Computed values

DFT-r2SCAN gives amorphous Co55Fe31B14 (remark: a learned potential made the glass; this method failed its lab check) a lattice thermal conductivity at 300 K of 0.98 W/mK.